With hybrid DFT (HSE06), we obtain for Cs3TaF8 in P6_3mc a theoretical smallest direct gap of 6.20 eV, a bandgap calculated with spin–orbit coupling (SOC) of 6.11 eV and a theoretical direct band gap with SOC of 6.11 eV.
Calculations on W3Mo2Cr in Cmmm with DFT (r2SCAN) yield a tungsten 5d occupation number per atom of 4.8, an occupied W 5d band center relative to the Fermi level of -3.08 eV, a molybdenum 4d occupation number per atom of 5.3, an occupied Mo 4d band center relative to the Fermi level of -3.08 eV, a chromium 3d occupation number per atom of 5.2 and an occupied Cr 3d band center relative to the Fermi level of -2.23 eV.